{"compound": "Al16 Ir7 Ti6", "space_group": "#225", "system": "(110) slab, Ti2Al2 termination above 2 Al", "method": "r2SCAN", "electron work function [eV]": 4.60}
{"compound": "Ru1 Y3", "space_group": "#62", "system": "(100) slab, 2 Y termination above Ru", "method": "r2SCAN", "electron work function [eV]": 2.89}